DFT results

- hexagonal Ti3Sn: PET-OMat-S (machine-learned potential) unit-cell volume (8 atoms) 144.3 Å³, volume per atom 18.04 Å³
- AuSbSe2 (space group P4mm, tetragonal): PBE+D3(BJ) volume of the conventional unit cell (4 atoms) 96.69 Å³, volume per atom 24.17 Å³
- Rb3Lu2(AsO4)3 (space group C2/c, monoclinic): r²SCAN unit cell volume (Z = 4) 1337 Å³
- CrTiO3 (space group C2, monoclinic): r²SCAN+U conventional cell volume 205.6 Å³, number of formula units Z 4
- In3GaN4 (space group R-3m, rhombohedral): r²SCAN cell volume (hexagonal axes) 283.3 Å³, number of formula units Z 3
- diamond cubic Si (space group Fd-3m): SCC-DFTB (tight binding) cell volume 162.7 Å³, number of atoms in the cell 8, volume per atom 20.34 Å³
- Rh3CoGa2 (space group P2/m, monoclinic): GGA-PBEsol (remark: doubtful: it relaxed to a cell whose proportions differ from the given one's by over 8%) volume of the unit cell (Z = 1) 78.29 Å³, volume per atom 13.05 Å³
- Re5Fe (space group Cmmm, orthorhombic): r²SCAN conventional cell volume 170.7 Å³, number of atoms in the cell 12, volume per atom 14.22 Å³
- Ba4BiI5 (space group Immm): PET-OMAD-S (machine-learned potential) conventional cell volume (Z = 2) 949.4 Å³
- FeCoB (space group Fmmm, orthorhombic): PET-OMat-S (machine-learned potential) conventional cell volume 211.8 Å³, number of atoms in the cell 24, volume per atom 8.826 Å³
- AgSn (space group Pm-3m): DFT-LDA unit cell volume (2 atoms) 40.98 Å³
- GaN (space group P63/mmc): GFN1-xTB (tight binding) volume of the unit cell 45.30 Å³, number of atoms in the cell 4
- CsI2 (space group C2/m, monoclinic): r²SCAN unit cell volume (Z = 4) 697.6 Å³, volume per atom 58.13 Å³
- Sr3Ca3CoCu2Al3 (space group Cm, monoclinic): r²SCAN volume of the unit cell 741.3 Å³, number of atoms in the cell 24, volume per atom 30.89 Å³
- ZrO2 (zirconium dioxide) (space group Pca21, orthorhombic): r²SCAN cell volume V (Z = 4) 136.9 Å³
- YS2 (yttrium disulfide) (space group C2/m, monoclinic): HSE volume of the unit cell 273.8 Å³, number of formula units Z 4
- MgNi3Rh3P4 (space group P-6m2, hexagonal): GGA-PBEsol unit cell volume (11 atoms) 138.5 Å³
- Cu4SnAs4 (space group P-43m): r²SCAN volume of the conventional unit cell (Z = 1) 184.4 Å³, volume per atom 20.49 Å³
- Sr3Si2As4 (space group C2/c, monoclinic): r²SCAN+rVV10 unit cell volume (Z = 4) 962.3 Å³
- Cd2Zn3S4Te (space group R3m): PET-OMat-S (machine-learned potential) cell volume V (hexagonal axes, 30 atoms) 724.6 Å³
- Cu (copper): GGA-PBE unit cell volume (4 atoms) 47.34 Å³
- Pb2HgCdF8 (space group P4/mmm, tetragonal): r²SCAN unit cell volume 183.7 Å³, number of formula units Z 1, volume per atom 15.31 Å³
- zinc-blende SiGe (space group F-43m): SCAN volume of the conventional unit cell 170.4 Å³, number of formula units Z 4
- C12H12F3NO3S (space group P1, triclinic): r²SCAN+rVV10 conventional cell volume 299.2 Å³, number of atoms in the cell 32